* a-C60Si19N16B5 (density 3.125 g/cm³): r²SCAN+rVV10 (remark: a learned potential made the glass) Young's modulus 390 GPa, mean coordination 3.56, mean bond length 1.627 Å, formation energy 0.127 eV/atom, pressure 16 GPa